crystal & space group & case & experimental value & theory & remark & result \\
\hline
double perovskite NaLa$_2$TaO$_6$ & - & [010]–[100] shear strain: +2.25% & - & HSE06+BSE & doubtful & binding energy E$_b$ of the lowest-energy direct exciton 0.991 eV; first bright exciton energy E$_X$ 5.081 eV; real part of the complex refractive index at 589 nm with excitonic effects 2.121 \\
cubic krypton & Fm$\bar{3}$m, #225 & P = 4.5 GPa & Kr (solid, Fm-3m) at ambient pressure: exciton binding energy 1.5 eV (Frenkel exciton ground state), refractive index 1.346 (at 546.1 nm, solid at the triple point) & HSE06+BSE & - & binding energy E$_b$ of the lowest-energy direct exciton 0.922 eV; first bright exciton energy E$_X$ 8.129 eV; real part of the complex refractive index at 589 nm with excitonic effects 1.697 \\
K2TlTaSe4 & I-42m & -3.6% biaxial strain in the (001) plane & - & HSE06+BSE & - & binding energy E$_b$ of the lowest-energy direct exciton 0.387 eV \\
monoclinic C$_6$H$_3$Cl$_3$ & C2/c, #15 & under biaxial strain of -1.6% in the (001) plane & - & G0W0+BSE & - & binding energy E$_b$ of the lowest-energy direct exciton 1.824 eV; real part of the complex refractive index at 589 nm with excitonic effects 1.764 \\
trigonal MgBe$_2$F$_6$ (magnesium beryllium fluoride) & P$\bar{3}$1m, #162 & - & - & HSE06+BSE & - & binding energy E$_b$ of the lowest-energy direct exciton 1.583 eV; first bright exciton energy E$_X$ 9.426 eV; real part of the complex refractive index at 589 nm with excitonic effects 1.499 \\
scheelite-type hafnium orthosilicate & - & - & - & HSE06+BSE & - & binding energy E$_b$ of the lowest-energy direct exciton 0.855 eV; first bright exciton energy E$_X$ 6.011 eV; real part of the complex refractive index at 589 nm with excitonic effects 2.032 \\
HgSnF6 & R-3 & on the lattice of HgPbF6 & - & HSE06+BSE & - & binding energy E$_b$ of the lowest-energy direct exciton 1.591 eV; real part of the complex refractive index at 589 nm with excitonic effects 1.621 \\
trigonal TeP$_2$O$_6$Cl$_2$ & P$\bar{3}$, #147 & - & - & HSE06+BSE & - & binding energy E$_b$ of the lowest-energy direct exciton 1.156 eV; first bright exciton energy E$_X$ 3.927 eV; real part of the complex refractive index at 589 nm with excitonic effects 1.921 \\
hexagonal BaCaCO$_3$F$_2$ & P6$_3$/mmc, #194 & - & - & HSE06+BSE & - & binding energy E$_b$ of the lowest-energy direct exciton 2.224 eV; real part of the complex refractive index at 589 nm with excitonic effects 1.721 \\
C2H3AgClN & P21/m & at 1.5 GPa & - & HSE06+BSE & - & binding energy E$_b$ of the lowest-energy direct exciton 1.152 eV; first bright exciton energy E$_X$ 3.305 eV; real part of the complex refractive index at 589 nm with excitonic effects 1.998 \\
rhombohedral RbNaCdSnCl$_6$ & R3, #146 & - & - & HSE06+BSE & - & binding energy E$_b$ of the lowest-energy direct exciton 0.684 eV; first bright exciton energy E$_X$ 3.037 eV; real part of the complex refractive index at 589 nm with excitonic effects 2.181 \\
tetragonal LuHf$_2$NbO$_8$ (lutetium hafnium niobium oxide) & I$\bar{4}$, #82 & - & - & HSE06+BSE & doubtful & binding energy E$_b$ of the lowest-energy direct exciton 0.669 eV; first bright exciton energy E$_X$ 4.425 eV; real part of the complex refractive index at 589 nm with excitonic effects 2.262 \\
rhombohedral sodium tantalum oxide & R$\bar{3}$, #148 & - & - & HSE06+BSE & - & binding energy E$_b$ of the lowest-energy direct exciton 1.616 eV; first bright exciton energy E$_X$ 4.732 eV; real part of the complex refractive index at 589 nm with excitonic effects 2.001 \\
trigonal CsInMo$_2$O$_8$ (cesium indium molybdenum oxide) & P$\bar{3}$m1, #164 & - & - & HSE06+BSE & - & binding energy E$_b$ of the lowest-energy direct exciton 2.505 eV; first bright exciton energy E$_X$ 3.975 eV; real part of the complex refractive index at 589 nm with excitonic effects 1.789 \\
orthorhombic ScInSi$_2$O$_7$ & Imma, #74 & (001)-plane biaxial strain: -3%, cell clamped out of plane & - & HSE06+BSE & - & binding energy E$_b$ of the lowest-energy direct exciton 0.693 eV; real part of the complex refractive index at 589 nm with excitonic effects 2.016 \\
monoclinic HAlTeO5 & C2/c, No. 15 & - & - & HSE06+BSE & - & binding energy E$_b$ of the lowest-energy direct exciton 0.975 eV; real part of the complex refractive index at 589 nm with excitonic effects 1.885 \\